Calculated properties

[PET-MAD-S 1.6 (machine-learned potential)] CsCaHF2 (P4/mmm, #123): bulk modulus B = 41 GPa
[HSE06] C18H10FeN6Pd (Pnnm): computed smallest valence-to-conduction band separation at the same k-point = 3.48 eV, computed band-gap energy (incl. SOC) = 3.43 eV
[r²SCAN+rVV10] KPuSiSe4 (P-1, #2): saturation magnetization = 0.30 T
[PET-OMat-S (machine-learned potential)] KFeF6 (R-3): arithmetic mean of the Voigt and Reuss shear moduli = 6.62 GPa, modulus of elasticity (Hill average) = 17.69 GPa, elastic modulus C11 = 28.58 GPa, elastic modulus C12 = 15.29 GPa, elastic modulus C13 = 10.12 GPa, elastic modulus C33 = 34.51 GPa